Computed values

According to r2SCAN+rVV10 shifted to the HSE06 gap, RbAg2VS4 (Ama2) has a refractive index for 589 nm light polarised parallel to the a-axis of 2.89, an index of refraction along b at a wavelength of 589 nm of 3.05 and a refractive index for 589 nm light polarised parallel to the c-axis of 3.00.

According to r2SCAN+rVV10, P-6m2 MoP(0001) on Fd-3m Mg2GeO4(111) (remark: this method failed a lab check: work of separation) has an interface separation energy of 3.33 J m-2.

According to HSE06+SOC, holes in Ba2MgB2S6 (C2/m) has a (PF/τ)_max (300 K) of 12 ×10¹⁰ W/(m K² s), a (PF/τ)_max (600 K) of 28 ×10¹⁰ W/(m K² s) and a (PF/τ)_max (900 K) of 42 ×10¹⁰ W/(m K² s).

According to r2SCAN+U, V2O(PO4)2 (Pnma) has a calculated min. direct gap of 1.07 eV.

According to r2SCAN+rVV10, Na4PoS (I41/amd) has an energy above the convex hull of 35 meV atom⁻¹, a cohesive energy (E_coh) of 2.75 eV atom⁻¹, a mass per unit volume of 3.30 g/cc and a formation enthalpy with spin-orbit coupling of -1.036 eV atom⁻¹.

At the DFT-r2SCAN level, Y2IrAu (Fm-3m) shows a calculated electronic band gap of 0.0 eV.

At the DFT-r2SCAN level, NiPdPt4 (P4/mmm) shows a net magnetization of 0.4 μ_B/atom.

According to DFT-HSE06, Cd14TiSe16 (P-42m) has a calculated electronic band gap of 1.8 eV.

At the DFT-HSE06 level, FePdNi (I4mm) shows a net magnetization of 1.5 μ_B/atom.

At the r2SCAN+rVV10 with HSE06 band edges level, the SrS(100) [Fm-3m]/As2Se3(010) [P21/c] heterojunction shows a valence-band offset (SrS minus As2Se3) of 0.199 eV and a conduction-band offset (SrS minus As2Se3) of 1.65 eV.

At the DFT-r2SCAN level, VAuGa2 (P4/mmm) shows a volume per atom of 15 Å3/atom.

According to DFT-r2SCAN, BaMg2(PO4)2 (R-3) has an elastic stiffness C15 of -4.4 GPa.

At the r2SCAN+SOC level, YFe4Sn6 (I-42m) shows a magnetic anisotropy constant K of -0.79 MJ/m³, an anisotropy energy E_ani of -0.28 meV per magnetic atom and a total spin magnetisation (μ₀M_spin) of 0.48 T.

According to DFT-r2SCAN, B2 YCd has an elastic stiffness C11 of 84.1 GPa, an elastic stiffness C12 of 50.4 GPa and an elastic stiffness C44 of 47.3 GPa.

According to DFT-r2SCAN, LaRhGa5 (P4/mmm) has a shear modulus of 52.9 GPa, a tensile modulus of 132 GPa, a Poisson's ratio (μ) of 0.24, a mass per unit volume of 7.21 g/cc, a hydrostatic bulk modulus of 86.0 GPa and a universal anisotropy index A^U of 0.10.

At the DFT-r2SCAN level, La3Rh3Ga (Cmcm) shows a ħω_p (intraband, unscreened) of 2.57 eV, a minimum principal-axis bare plasma energy ħω_p,min of 1.96 eV, an energy of the lowest plasmon mode of 11.13 eV, an opaque-surface solar absorptance α_sol of 43 %, a visible light transmission (VLT) through a 10 nm film of 24 % and a width of the hyperbolic region of 0.00 eV.